DFT results

With r2SCAN+rVV10, we obtain for Tl3Tm2BiTe6 in C2/m an electron density of states mass of 0.33 m_e, an effective density of conduction states at 300 K of 4.9e+18 per cm³, a distance to the next conduction band of 0.41 eV, a hole mass of 0.28 m_e, a hole density of states mass of 0.29 m_e and an effective density of valence states at 300 K of 3.9e+18 per cm³. Calculations on Mn3As2 in Cmc21 with r2SCAN yield an elastic constant (C11) of 110 GPa, an elastic constant (C12) of 28.1 GPa, an elastic constant (C13) of 40.2 GPa, an elastic constant (C22) of 98.2 GPa, an elastic constant (C23) of 38.4 GPa and an elastic constant (C33) of 125 GPa. Calculations on CrMn2AuN in No. 123 with PET-OMat-S (machine-learned potential) yield a shear modulus (Hill average) of 69.75 GPa, a Young's modulus (Hill average) of 178.7 GPa, an elastic constant C11 of 227.0 GPa, an elastic constant C12 of 114.0 GPa, an elastic constant C13 of 75.90 GPa and an elastic constant C33 of 238.3 GPa. Calculations on GeSi2Se6 in No. 15 with r2SCAN+rVV10 yield a shear modulus of 17.6 GPa, a Young's modulus of 43.4 GPa, a Poisson ratio of 0.23, a density of 4.28 g/cm³, a hydrostatic bulk modulus of 26.5 GPa and a universal anisotropy index of 1.9. With r2SCAN+rVV10, we obtain for Cs3CeSc2Te6 in C2/m a mean electron mass of 0.73 electron masses. With r2SCAN, we obtain for Nb10Mo in C2/m a volume of 18 Å³ per atom. With r2SCAN, we obtain for Bi4CoS7 in No. 12 an energy of formation of -0.4 eV per atom. Calculations on K2PaV2O7 in No. 12 with r2SCAN+U yield a volume of 17 Å³ per atom.